DFT results

Formula & Symmetry & Theory & Remark & Result \\
\hline
Tm3Pt3Ga8 & #71 & r2SCAN meta-GGA & - & unit cell volume 493.9 Å³; number of atoms in the cell 28 \\
NiAgAl2 & #225 & HSE06 hybrid DFT & - & conventional cell volume 222.6 Å³; number of formula units Z 4; volume per atom 13.91 Å³ \\
niobium oxynitride (NbON) & #59 & r2SCAN+D3 & - & unit cell volume (Z = 2) 71.28 Å³ \\
Ba3Mn3O7 & #9 & r2SCAN meta-GGA & - & cell volume 793.5 Å³; number of formula units Z 4; volume per atom 15.26 Å³ \\
lithium trihydrogen selenite (Li(H2SeO3)(HSeO3)) & #7 & LAK & - & volume of the conventional unit cell 264.0 Å³; number of formula units Z 2 \\
α′-gallium sesquisulfide & #9 & DFT (PBEsol) & - & cell volume (20 atoms) 431.3 Å³; volume per atom 21.56 Å³ \\
K12C2TeSe & #10 & DFT (PBEsol) & doubtful & cell volume V (16 atoms) 705.7 Å³ \\
Hf4ZrNbN6 & #156 & r2SCAN meta-GGA & - & conventional cell volume (Z = 1) 137.6 Å³ \\
MgZn3Hg2Te2Se4 & #8 & DFT (PBEsol) & - & unit-cell volume (24 atoms) 647.1 Å³ \\
Mg14W14N28H & #174 & r2SCAN meta-GGA & - & unit cell volume (Z = 1) 546.6 Å³ \\
YAu2GaAl & P4/nmm & PET-MAD-S 1.6 (machine-learned potential) & - & volume of the unit cell (10 atoms) 194.3 Å³ \\
BaSr3Ag4 & Pm & r2SCAN meta-GGA & - & volume of the unit cell 261.9 Å³; number of formula units Z 1 \\